Simulation summary

When Al1 La1 O6 W1 (No. 149) is calculated with r2SCAN, the E_above_hull is 41 meV atom⁻¹, the cohesive energy E$_c$ is 6.69 eV/atom, the calculated density is 6.43 g/cc and the ΔE$_f$ with SOC is -3.065 eV/atom.

We ran r²SCAN+rVV10 on the point defect Cu$_{\mathrm{Fe}}$ in Al2 Fe3 Ge1 (No. 194) (site fraction 1/18) (remark: doubtful: it includes the strain energy of another functional's geometry) and found that its ΔE$_{sub}$ is 0.40 eV.

We ran PET-OMat-S (machine-learned potential) on Ag2 Au3 Zn1 (No. 123) (keeping the Ag$_2$Pd$_3$Zn lattice) and found that its lowest optical phonon frequency at Γ (imaginary shown as negative) is 64.44 cm⁻¹.

We ran HSE06 with spin–orbit coupling on electrons in Mg2PtSi (P63/mmc) and found that its Seebeck coefficient (1e+18 cm⁻³ doping, 600 K) is 2 μV K⁻¹, its Seebeck coefficient (1e+19 cm⁻³ doping, 600 K) is 2 μV K⁻¹, its Seebeck coefficient (1e+20 cm⁻³ doping, 600 K) is 2 μV K⁻¹ and its Seebeck coefficient (1e+21 cm⁻³ doping, 600 K) is 1 μV K⁻¹.

When Co1 Rh1 Ru6 Sc8 (No. 65) (+1.5% uniaxial deformation along [010]) is calculated with r2SCAN, the longest Ru–neighbour distance in the first coordination sphere is 2.777 Å and the mean transverse strain ε$_{trans}$ is -0.376 %.

When Cl6 Fr2 Sc1 Tl1 (No. 225) is calculated with r²SCAN+rVV10 shifted to the HSE06 gap, the absorption threshold for vertical transitions at α = 10 μm⁻¹ is 5.50 eV, the coefficient of direct absorption for 589 nm light is 0.00 per μm and the ideal solar cell efficiency for a 0.5 μm thick absorber with direct absorption only is 0.0 %.

When conduction-band electrons in Ac2 O3 (No. 164) is calculated with HSE06 with spin–orbit coupling, the Seebeck coefficient (1e+18 cm⁻³ doping, 900 K) is -565 μV K⁻¹, the Seebeck coefficient (1e+19 cm⁻³ doping, 900 K) is -373 μV K⁻¹, the Seebeck coefficient (1e+20 cm⁻³ doping, 900 K) is -224 μV K⁻¹ and the Seebeck coefficient (1e+21 cm⁻³ doping, 900 K) is -145 μV K⁻¹.

When the point defect Al$_{\mathrm{Si}}$ in Cd1 Mg1 P4 Si2 (No. 82) (Wyckoff position 2d (0, 0.5, 0.75), growth conditions most favorable for the defect) is calculated with r²SCAN with HSE06 band edges (remark: further charges may be stable), the defect formation energy at mid-gap is 0.57 eV.

We ran r2SCAN on Ga4 Ta2 Y1 (No. 139) and found that its elastic modulus c$_{11}$ is 220 GPa, its elastic modulus c$_{12}$ is 108 GPa, its elastic modulus c$_{13}$ is 71.0 GPa, its elastic modulus c$_{33}$ is 271 GPa, its elastic modulus c$_{44}$ is 66.1 GPa and its elastic modulus c$_{66}$ is 129 GPa.

We ran r²SCAN+rVV10 on Ca1 Ga1 La2 N1 (No. 123) (remark: metallic, and in good metals electrons carry most of the heat) and found that its K/G is 1.48, its longitudinal sound velocity v$_L$ is 4.91 km/s, its transverse wave speed c$_T$ is 2.93 km/s, its v$_m$ is 3.24 km/s, its Θ$_D$ is 331 K and its glass limit of κ$_{lat}$ is 0.71 W/m-K.

We ran r²SCAN with spin–orbit coupling on HfTi2Ni4As4 (Pm) (remark: The undoped crystal's own electrons and holes change the coefficient by 10 μV/K or more up to 10²⁰ per cm³ at 300 K, up to 10²¹ at 600 K and up to 10²¹ at 900 K, and the second set's often at heavier doping and lower temperature too. Those values, of which some even have their sign reversed, hang on the overlap, and on giving electrons and holes the same relaxation time. r2SCAN can close a real gap. HSE06 gives these bands no gap) and found that its ratio of electrical conductivity to relaxation time at 300 K without doping is 18 ×10¹⁸ per Ω m s, its ratio of electrical conductivity to relaxation time at 600 K without doping is 22 ×10¹⁸ per Ω m s and its ratio of electrical conductivity to relaxation time at 900 K without doping is 26 ×10¹⁸ per Ω m s.

We ran r2SCAN on In1 O8 Rb4 Y3 (No. 166) and found that its mean atomic volume is 16.7 Å3/atom.